Calculated properties

- ScIrZn [Cmcm], (130) facet: DFT (r2SCAN) E_surf 1.40 J m⁻²
- AgInTeSe [Cc], (20-1) facet: r²SCAN+rVV10 E_surf 0.42 J m⁻²